{"formula": "terbium metaborate", "sg": "C2/c", "xc": "r²SCAN", "ωLO,max [cm^-1]": 1583}
{"formula": "anticotunnite rubidium sulphide", "xc": "r²SCAN and r²SCAN+rVV10", "ωLO,max [cm^-1]": 229}
{"formula": "KNaS2O7", "sg": "P-1", "xc": "r²SCAN", "ωLO,max [cm^-1]": 1354}
{"formula": "Sr9Ni7O21", "sg": "R-3c", "xc": "r²SCAN+U and HSE06", "ωLO,max [cm^-1]": 693}
{"formula": "stibnite-type BiSbSe3", "xc": "r²SCAN and r²SCAN+rVV10", "ωLO,max [cm^-1]": 222}
{"formula": "Bi2Sn3Te6", "sg": "R-3m", "xc": "r²SCAN and r²SCAN+rVV10", "ωLO,max [cm^-1]": 141}
{"formula": "chromium oxide hydroxide", "sg": "R3m", "xc": "r²SCAN+U+rVV10 and HSE06", "ωLO,max [cm^-1]": 2645}
{"formula": "Ag2SnTeS2", "sg": "Imm2", "xc": "r²SCAN and r²SCAN+rVV10", "ωLO,max [cm^-1]": 368}
{"formula": "Sr2Co(SeO3)3", "sg": "P-1", "xc": "r²SCAN+U and HSE06", "ωLO,max [cm^-1]": 849}
{"formula": "YAgBi2S5", "sg": "Cmc2_1", "xc": "r²SCAN and r²SCAN+rVV10", "ωLO,max [cm^-1]": 334}
{"formula": "Y2GeO4(CO3)", "sg": "P-1", "xc": "r²SCAN", "ωLO,max [cm^-1]": 1520}
{"formula": "MgGa2TeSe3", "sg": "P1", "xc": "r²SCAN and r²SCAN+rVV10", "ωLO,max [cm^-1]": 307}